crystal; symmetry; method; result
KCmMo2O8; I-4, #82; r2SCAN; total moment μ_tot 0.00 μB per formula unit
LaCm4N5; I4, #79; r2SCAN; "total moment μ_tot 28 μB per formula unit; μ_0M_s 1.97 T; electron spin polarisation at ε_F 87 %"